Simulation summary

AuPO$_{4}$ [C2/c] was studied in DFT-PBEsol, where its minimum optical phonon frequency ω$_{min}$ at the Γ point (imaginary modes negative) equals 95.35 cm^-1, its Grüneisen constant γ at 300 K equals 0.166, its isobaric heat capacity at 300 K equals 99.36 J/(mol K) and its S_298.15 equals 108.60 J/(mol K).